DFT results

monolayer PtTeSe stacked on monolayer MoSeS was studied in r²SCAN+rVV10, where its interlayer binding energy equals 16.3 meV Å⁻², its interlayer spacing equals 3.34 angstrom and its interfacial dipole equals -0.00231 eV.
monolayer MoSeTe stacked on monolayer Bi2Se3 was studied in r²SCAN+rVV10 (remark: unreliable, as it has next to no gap), where its interlayer binding energy equals 15.54 meV Å⁻², its interlayer spacing equals 3.622 angstrom and its interfacial dipole equals -0.179 eV.
monolayer WSeTe stacked on monolayer WTeS was studied in r²SCAN+rVV10, where its interlayer binding energy equals 18.21 meV Å⁻², its interlayer spacing equals 3.619 angstrom and its interfacial dipole equals -0.148 eV.
Within r²SCAN+rVV10, monolayer InSe stacked on monolayer SnSe is found to have an interlayer binding energy of 16.48 meV Å⁻², an interlayer spacing of 3.361 angstrom and an interfacial dipole of 0.025 eV.
monolayer HfS2 stacked on monolayer MgAl2S4 was studied in r²SCAN+rVV10, where its interlayer binding energy equals 12.97 meV Å⁻², its interlayer spacing equals 3.377 angstrom and its interfacial dipole equals 0.087 eV.
monolayer ZrSe2 stacked on monolayer WS2 was studied in r²SCAN+rVV10, where its interlayer binding energy equals 15.78 meV Å⁻², its interlayer spacing equals 3.397 angstrom and its interfacial dipole equals 0.058 eV.